La₂(SeO₄)₃ in R-3c, #167 by DFT (r2SCAN) -> heat capacity at 50 K and constant volume 107 J/(mol K), heat capacity at 100 K and constant volume 180 J/(mol K), heat capacity at 200 K and constant volume 267 J/(mol K), heat capacity at 298 K and constant volume 316 J/(mol K), heat capacity at 600 K and constant volume 384 J/(mol K), heat capacity at 1000 K and constant volume 408 J/(mol K)
Pd9Si2 in Pnma by DFT (r2SCAN) -> heat capacity at 50 K and constant volume 88 J/(mol K), heat capacity at 100 K and constant volume 180 J/(mol K), heat capacity at 200 K and constant volume 241 J/(mol K), heat capacity at 298 K and constant volume 258 J/(mol K), heat capacity at 600 K and constant volume 271 J/(mol K), heat capacity at 1000 K and constant volume 273 J/(mol K)
La2(CN2)3 in C2/m by DFT (r2SCAN) -> heat capacity at 50 K and constant volume 36 J/(mol K), heat capacity at 100 K and constant volume 94 J/(mol K), heat capacity at 200 K and constant volume 154 J/(mol K), heat capacity at 298 K and constant volume 185 J/(mol K), heat capacity at 600 K and constant volume 228 J/(mol K), heat capacity at 1000 K and constant volume 251 J/(mol K)
double perovskite La₂MgHfO₆ by DFT (r2SCAN) -> heat capacity at 50 K and constant volume 36 J/(mol K), heat capacity at 100 K and constant volume 91 J/(mol K), heat capacity at 200 K and constant volume 166 J/(mol K), heat capacity at 298 K and constant volume 202 J/(mol K), heat capacity at 600 K and constant volume 235 J/(mol K), heat capacity at 1000 K and constant volume 244 J/(mol K)
Er₂(C₂O₄)(HPO₃)₂·4H₂O in P-1, #2 by DFT (r2SCAN) -> heat capacity at 50 K and constant volume 78 J/(mol K), heat capacity at 100 K and constant volume 186 J/(mol K), heat capacity at 200 K and constant volume 321 J/(mol K), heat capacity at 298 K and constant volume 408 J/(mol K), heat capacity at 600 K and constant volume 549 J/(mol K), heat capacity at 1000 K and constant volume 630 J/(mol K)
ordered inverse spinel Zn₂SnO₄ in P4₁22, #91 by DFT (r2SCAN) -> heat capacity at 50 K and constant volume 20.3 J/(mol K), heat capacity at 100 K and constant volume 56.7 J/(mol K), heat capacity at 200 K and constant volume 109.9 J/(mol K), heat capacity at 298 K and constant volume 137.2 J/(mol K), heat capacity at 600 K and constant volume 163.1 J/(mol K), heat capacity at 1000 K and constant volume 170.1 J/(mol K)
Cu6TaNbSe8 in F-43m by DFT (r2SCAN) -> heat capacity at 50 K and constant volume 133 J/(mol K), heat capacity at 100 K and constant volume 266 J/(mol K), heat capacity at 200 K and constant volume 354 J/(mol K), heat capacity at 298 K and constant volume 378 J/(mol K), heat capacity at 600 K and constant volume 394 J/(mol K), heat capacity at 1000 K and constant volume 397 J/(mol K)
SrCoGe2O6 in C2/c by r2SCAN+U -> heat capacity at 50 K and constant volume 29 J/(mol K), heat capacity at 100 K and constant volume 83 J/(mol K), heat capacity at 200 K and constant volume 152 J/(mol K), heat capacity at 298 K and constant volume 189 J/(mol K), heat capacity at 600 K and constant volume 229 J/(mol K), heat capacity at 1000 K and constant volume 242 J/(mol K)
TeSe3O in P1 by r2SCAN+rVV10 -> heat capacity at 50 K and constant volume 47.0 J/(mol K), heat capacity at 100 K and constant volume 80.0 J/(mol K), heat capacity at 200 K and constant volume 105.0 J/(mol K), heat capacity at 298 K and constant volume 113.5 J/(mol K), heat capacity at 600 K and constant volume 121.5 J/(mol K), heat capacity at 1000 K and constant volume 123.5 J/(mol K)
Cr4GeS8 in F-43m by DFT (r2SCAN) -> heat capacity at 50 K and constant volume 42 J/(mol K), heat capacity at 100 K and constant volume 134 J/(mol K), heat capacity at 200 K and constant volume 244 J/(mol K), heat capacity at 298 K and constant volume 283 J/(mol K), heat capacity at 600 K and constant volume 313 J/(mol K), heat capacity at 1000 K and constant volume 320 J/(mol K)
CaZn₃O₄ in Cm, #8 by DFT (r2SCAN) -> heat capacity at 50 K and constant volume 32.0 J/(mol K), heat capacity at 100 K and constant volume 73.6 J/(mol K), heat capacity at 200 K and constant volume 132.0 J/(mol K), heat capacity at 298 K and constant volume 161.6 J/(mol K), heat capacity at 600 K and constant volume 188.8 J/(mol K), heat capacity at 1000 K and constant volume 195.2 J/(mol K)
cubic Y₂O₃ by DFT (r2SCAN) -> heat capacity at 50 K and constant volume 11.5 J/(mol K), heat capacity at 100 K and constant volume 39.0 J/(mol K), heat capacity at 200 K and constant volume 81.0 J/(mol K), heat capacity at 298 K and constant volume 100.5 J/(mol K), heat capacity at 600 K and constant volume 118.0 J/(mol K), heat capacity at 1000 K and constant volume 122.0 J/(mol K); vs lab value: heat capacity 103.1 J/(mol K)
BaSrZnP2 in Cmc21 by r2SCAN+rVV10 -> heat capacity at 50 K and constant volume 42.0 J/(mol K), heat capacity at 100 K and constant volume 82.0 J/(mol K), heat capacity at 200 K and constant volume 110.0 J/(mol K), heat capacity at 298 K and constant volume 117.5 J/(mol K), heat capacity at 600 K and constant volume 123.0 J/(mol K), heat capacity at 1000 K and constant volume 124.0 J/(mol K)
Ba₂CoTiO₆ in C2/m, #12 by r2SCAN+U -> heat capacity at 50 K and constant volume 41 J/(mol K), heat capacity at 100 K and constant volume 95 J/(mol K), heat capacity at 200 K and constant volume 166 J/(mol K), heat capacity at 298 K and constant volume 201 J/(mol K), heat capacity at 600 K and constant volume 235 J/(mol K), heat capacity at 1000 K and constant volume 244 J/(mol K)
Sr₂Pd₃O₈ in C2/m, #12 by DFT (r2SCAN) -> heat capacity at 50 K and constant volume 36 J/(mol K), heat capacity at 100 K and constant volume 98 J/(mol K), heat capacity at 200 K and constant volume 192 J/(mol K), heat capacity at 298 K and constant volume 247 J/(mol K), heat capacity at 600 K and constant volume 302 J/(mol K), heat capacity at 1000 K and constant volume 316 J/(mol K)
Ca3GeO in Pnma by DFT (r2SCAN) -> heat capacity at 50 K and constant volume 29.5 J/(mol K), heat capacity at 100 K and constant volume 68.0 J/(mol K), heat capacity at 200 K and constant volume 102.0 J/(mol K), heat capacity at 298 K and constant volume 113.5 J/(mol K), heat capacity at 600 K and constant volume 121.5 J/(mol K), heat capacity at 1000 K and constant volume 123.5 J/(mol K)
SrGa₂S₄ in Fddd, #70 by DFT (r2SCAN) -> heat capacity at 50 K and constant volume 43.4 J/(mol K), heat capacity at 100 K and constant volume 93.1 J/(mol K), heat capacity at 200 K and constant volume 141.4 J/(mol K), heat capacity at 298 K and constant volume 157.5 J/(mol K), heat capacity at 600 K and constant volume 170.1 J/(mol K), heat capacity at 1000 K and constant volume 172.9 J/(mol K)
scheelite-type CaCrO₄ by DFT (r2SCAN) -> heat capacity at 50 K and constant volume 16.2 J/(mol K), heat capacity at 100 K and constant volume 49.8 J/(mol K), heat capacity at 200 K and constant volume 88.8 J/(mol K), heat capacity at 298 K and constant volume 109.2 J/(mol K), heat capacity at 600 K and constant volume 135.0 J/(mol K), heat capacity at 1000 K and constant volume 144.0 J/(mol K)
KCr(C₂O₄)₂·2H₂O in C2/m, #12 by r2SCAN+U -> heat capacity at 50 K and constant volume 64 J/(mol K), heat capacity at 100 K and constant volume 124 J/(mol K), heat capacity at 200 K and constant volume 210 J/(mol K), heat capacity at 298 K and constant volume 270 J/(mol K), heat capacity at 600 K and constant volume 372 J/(mol K), heat capacity at 1000 K and constant volume 430 J/(mol K)
MgPdO₃ in R3c, #161 by DFT (r2SCAN) -> heat capacity at 50 K and constant volume 5.5 J/(mol K), heat capacity at 100 K and constant volume 25.0 J/(mol K), heat capacity at 200 K and constant volume 66.0 J/(mol K), heat capacity at 298 K and constant volume 90.0 J/(mol K), heat capacity at 600 K and constant volume 114.0 J/(mol K), heat capacity at 1000 K and constant volume 120.5 J/(mol K)
SrAlGeH in P3m1, #156 by DFT (r2SCAN) -> heat capacity at 50 K and constant volume 23.2 J/(mol K), heat capacity at 100 K and constant volume 46.0 J/(mol K), heat capacity at 200 K and constant volume 65.2 J/(mol K), heat capacity at 298 K and constant volume 74.4 J/(mol K), heat capacity at 600 K and constant volume 89.2 J/(mol K), heat capacity at 1000 K and constant volume 95.2 J/(mol K)
GeSb4S7 in P21/m by r2SCAN+rVV10 -> heat capacity at 50 K and constant volume 97 J/(mol K), heat capacity at 100 K and constant volume 186 J/(mol K), heat capacity at 200 K and constant volume 258 J/(mol K), heat capacity at 298 K and constant volume 280 J/(mol K), heat capacity at 600 K and constant volume 294 J/(mol K), heat capacity at 1000 K and constant volume 298 J/(mol K)
ErVO4 in I41/amd by DFT (r2SCAN) -> heat capacity at 50 K and constant volume 18.6 J/(mol K), heat capacity at 100 K and constant volume 51.0 J/(mol K), heat capacity at 200 K and constant volume 90.6 J/(mol K), heat capacity at 298 K and constant volume 110.4 J/(mol K), heat capacity at 600 K and constant volume 135.6 J/(mol K), heat capacity at 1000 K and constant volume 144.0 J/(mol K)
CuCoPdO₄ in Imma, #74 by r2SCAN+U -> heat capacity at 50 K and constant volume 14.7 J/(mol K), heat capacity at 100 K and constant volume 43.4 J/(mol K), heat capacity at 200 K and constant volume 95.9 J/(mol K), heat capacity at 298 K and constant volume 128.1 J/(mol K), heat capacity at 600 K and constant volume 160.3 J/(mol K), heat capacity at 1000 K and constant volume 169.4 J/(mol K)